* TlInCr2O8·2H2O in C2/m: DFT-r2SCAN V_zz(Tl) -11.3 ×10²¹ V/m², (V_xx − V_yy)/V_zz at the Tl site 0.06, V_zz(In) 4.35 ×10²¹ V/m², (V_xx − V_yy)/V_zz at the In site 0.73, In quadrupolar coupling constant C_Q (absolute value) 81.2 MHz, frequency of the uppermost In NQR line 12.9 MHz
* tetragonal terbium nickel germanide TbNi2Ge2 in I4/mmm: DFT-r2SCAN V_zz(Ni) 0.61 ×10²¹ V/m², (V_xx − V_yy)/V_zz at the Ni site 0.00, Ni quadrupolar coupling constant C_Q (absolute value) 2.38 MHz, frequency of the uppermost Ni NQR line 1.19 MHz, V_zz(Ge) 7.85 ×10²¹ V/m², (V_xx − V_yy)/V_zz at the Ge site 0.00
* monoclinic Ca-Rh-Tl compound Ca2Rh2Tl3 in C2/m: DFT-r2SCAN V_zz(Ca) -2.78 ×10²¹ V/m², (V_xx − V_yy)/V_zz at the Ca site 0.14, Ca quadrupolar coupling constant C_Q (absolute value) 2.75 MHz, frequency of the uppermost Ca NQR line 0.587 MHz, V_zz(Rh) -6.71 ×10²¹ V/m², (V_xx − V_yy)/V_zz at the Rh site 0.75
* Ni6SbAs in P4/mmm: DFT-r2SCAN V_zz(Sb) 1.06 ×10²¹ V/m², (V_xx − V_yy)/V_zz at the Sb site 0.00, Sb quadrupolar coupling constant C_Q (absolute value) 13.9 MHz, frequency of the uppermost Sb NQR line 4.16 MHz, V_zz(As) -0.89 ×10²¹ V/m², (V_xx − V_yy)/V_zz at the As site 0.00
* monoclinic lithium vanadium oxide LiV3O8 in P21/m: DFT-r2SCAN V_zz(Li) -0.124 ×10²¹ V/m², (V_xx − V_yy)/V_zz at the Li site 0.94, Li quadrupolar coupling constant C_Q (absolute value) 0.119 MHz, frequency of the uppermost Li NQR line 0.068 MHz
* orthorhombic strontium cobalt niobium nitride SrCoNb2N4 in Cmcm: DFT-r2SCAN V_zz(Sr) -4.89 ×10²¹ V/m², (V_xx − V_yy)/V_zz at the Sr site 0.43, Sr quadrupolar coupling constant C_Q (absolute value) 36.1 MHz, frequency of the uppermost Sr NQR line 5.92 MHz, V_zz(Co) 3.35 ×10²¹ V/m², (V_xx − V_yy)/V_zz at the Co site 0.65
* tetragonal La-Rh-Pd-Al compound La2RhPd3Al4 in P-4m2: DFT-r2SCAN V_zz(La) 2.74 ×10²¹ V/m², (V_xx − V_yy)/V_zz at the La site 0.47, La quadrupolar coupling constant C_Q (absolute value) 13.6 MHz, frequency of the uppermost La NQR line 2.86 MHz, V_zz(Rh) 3.53 ×10²¹ V/m², (V_xx − V_yy)/V_zz at the Rh site 0.00
* FeIr5 in P-62m: DFT-r2SCAN V_zz(Fe) 0.28 ×10²¹ V/m², (V_xx − V_yy)/V_zz at the Fe site 0.00
* C2H10Co2F4N2O6P2 in C2/c: r2SCAN+rVV10 V_zz(N) 3.01 ×10²¹ V/m², (V_xx − V_yy)/V_zz at the N site 0.07, N quadrupolar coupling constant C_Q (absolute value) 1.49 MHz, frequency of the uppermost N NQR line 1.14 MHz, V_zz(Co) 9.73 ×10²¹ V/m², (V_xx − V_yy)/V_zz at the Co site 0.34
* orthorhombic lanthanum telluride La2Te in Cmcm: r2SCAN+rVV10 V_zz(Te) -4.34 ×10²¹ V/m², (V_xx − V_yy)/V_zz at the Te site 0.30
* orthorhombic Nb-Rh-Zn compound NbRh6Zn5 in Cmmm: DFT-r2SCAN V_zz(Nb) 0.48 ×10²¹ V/m², (V_xx − V_yy)/V_zz at the Nb site 0.18, Nb quadrupolar coupling constant C_Q (absolute value) 3.72 MHz, frequency of the uppermost Nb NQR line 0.619 MHz
* monoclinic Ba-Pd-Bi compound Ba3Pd4Bi2 in C2/m: r2SCAN+rVV10 V_zz(Bi) -44.3 ×10²¹ V/m², (V_xx − V_yy)/V_zz at the Bi site 0.07, Bi quadrupolar coupling constant C_Q (absolute value) 452 MHz, frequency of the uppermost Bi NQR line 75.3 MHz
* rhombohedral TiGeO3 in R-3: r2SCAN+U+rVV10 V_zz(Ti) 1.71 ×10²¹ V/m², (V_xx − V_yy)/V_zz at the Ti site 0.00, Ti quadrupolar coupling constant C_Q (absolute value) 10.2 MHz, frequency of the uppermost Ti NQR line 2.18 MHz, V_zz(Ge) -13.7 ×10²¹ V/m², (V_xx − V_yy)/V_zz at the Ge site 0.00
* Sr3Ga2Ge2 in C2/m: DFT-r2SCAN V_zz(Ga) -1.95 ×10²¹ V/m², (V_xx − V_yy)/V_zz at the Ga site 0.35, Ga quadrupolar coupling constant C_Q (absolute value) 8.04 MHz, frequency of the uppermost Ga NQR line 4.10 MHz, V_zz(Ge) 11.1 ×10²¹ V/m², (V_xx − V_yy)/V_zz at the Ge site 0.51
* monoclinic sodium manganese fluoride Na3MnF6 in P21/c: r2SCAN+U V_zz(Mn) -9.46 ×10²¹ V/m², (V_xx − V_yy)/V_zz at the Mn site 0.28, Mn quadrupolar coupling constant C_Q (absolute value) 75.5 MHz, frequency of the uppermost Mn NQR line 22.3 MHz
* trigonal thallium zinc ruthenium chloride TlZnRuCl6 in P312: r2SCAN+rVV10 V_zz(Ru) -17.8 ×10²¹ V/m², (V_xx − V_yy)/V_zz at the Ru site 0.49, Ru quadrupolar coupling constant C_Q (absolute value) 199 MHz, frequency of the uppermost Ru NQR line 57.1 MHz, V_zz(Cl) -13.8 ×10²¹ V/m², (V_xx − V_yy)/V_zz at the Cl site 0.90
* cubic potassium iron iridium oxide K2FeIrO6 in Fm-3m: r2SCAN+U V_zz(K) -0.05 ×10²¹ V/m², (V_xx − V_yy)/V_zz at the K site 0.00, K quadrupolar coupling constant C_Q (absolute value) 0.078 MHz, frequency of the uppermost K NQR line 0.039 MHz, V_zz(Fe) 0.37 ×10²¹ V/m², (V_xx − V_yy)/V_zz at the Fe site 0.00
* rhombohedral lithium protactinium neptunium oxide Li2PaNpO6 in R-3: DFT-r2SCAN V_zz(Li) 0.26 ×10²¹ V/m², (V_xx − V_yy)/V_zz at the Li site 0.00, Li quadrupolar coupling constant C_Q (absolute value) 0.248 MHz, frequency of the uppermost Li NQR line 0.124 MHz, V_zz(O) 1.57 ×10²¹ V/m², (V_xx − V_yy)/V_zz at the O site 0.14
* orthorhombic Y-Ni-Rh-Al compound Y2NiRhAl in Imm2: DFT-r2SCAN V_zz(Y) -4.89 ×10²¹ V/m², (V_xx − V_yy)/V_zz at the Y site 0.97, V_zz(Ni) 5.39 ×10²¹ V/m², (V_xx − V_yy)/V_zz at the Ni site 0.68, Ni quadrupolar coupling constant C_Q (absolute value) 21.1 MHz, frequency of the uppermost Ni NQR line 11.3 MHz
* orthorhombic Mg-Pd-Ga compound Mg4PdGa3 in Pmm2: DFT-r2SCAN V_zz(Pd) -2.42 ×10²¹ V/m², (V_xx − V_yy)/V_zz at the Pd site 0.20, Pd quadrupolar coupling constant C_Q (absolute value) 38.6 MHz, frequency of the uppermost Pd NQR line 11.5 MHz
* orthorhombic zinc indium aluminum fluoride ZnInAlF6 in Imma: DFT-r2SCAN V_zz(Zn) 1.57 ×10²¹ V/m², (V_xx − V_yy)/V_zz at the Zn site 0.64, Zn quadrupolar coupling constant C_Q (absolute value) 4.62 MHz, frequency of the uppermost Zn NQR line 1.30 MHz, V_zz(In) -5.90 ×10²¹ V/m², (V_xx − V_yy)/V_zz at the In site 0.03
* orthorhombic terbium palladium germanide TbPdGe2 in Immm: DFT-r2SCAN V_zz(Pd) 3.76 ×10²¹ V/m², (V_xx − V_yy)/V_zz at the Pd site 0.70, Pd quadrupolar coupling constant C_Q (absolute value) 60.1 MHz, frequency of the uppermost Pd NQR line 16.7 MHz
* orthorhombic Ca-La-In compound CaLa6In5 in Immm: DFT-r2SCAN V_zz(Ca) 1.07 ×10²¹ V/m², (V_xx − V_yy)/V_zz at the Ca site 0.65, Ca quadrupolar coupling constant C_Q (absolute value) 1.05 MHz, frequency of the uppermost Ca NQR line 0.215 MHz
* tetragonal Mo-Co-Ni compound MoCo4Ni15 in P4/mmm: DFT-r2SCAN V_zz(Mo) 1.49 ×10²¹ V/m², (V_xx − V_yy)/V_zz at the Mo site 0.00, Mo quadrupolar coupling constant C_Q (absolute value) 0.793 MHz, frequency of the uppermost Mo NQR line 0.238 MHz